Computed values

At the PET-OMAD-S (machine-learned potential) level, BeZn2SSe2 [Imm2] shows a unit cell volume of 233.0 Å³ and a number of atoms in the cell of 12.
At the GGA-PBEsol level, Cd1 Co6 Hg2 Si3 [Cmmm, No. 65] shows a unit cell volume of 297.2 Å³ and a number of formula units Z of 2.
According to rVV10, moly disulfide [P6₃mc, No. 186] has a cell volume of 109.9 Å³, a number of atoms in the cell of 6 and a volume per atom of 18.31 Å³.
According to r2SCAN+U, Cr1 F5 V1 [C2/c, No. 15] has a cell volume V (Z = 4) of 366.5 Å³ and a volume per atom of 13.09 Å³.
According to r²SCAN, Hf1 Si2 Zr1 [P4/mmm, No. 123] has a cell volume V of 77.48 Å³ and a number of atoms in the cell of 4.
At the PET-OMAD-S (machine-learned potential) level, Pb6 S5 Se1 [C2/m, No. 12] shows a volume of the unit cell of 628.3 Å³ and a number of formula units Z of 2.
According to BEEF-vdW, Ag1 In1 O4 Zn2 [I4̄2m, No. 121] has a unit cell volume (16 atoms) of 234.5 Å³.
At the rev-vdW-DF2 level, germanium(II) selenide [C2/m, No. 12] shows a unit-cell volume (8 atoms) of 199.2 Å³.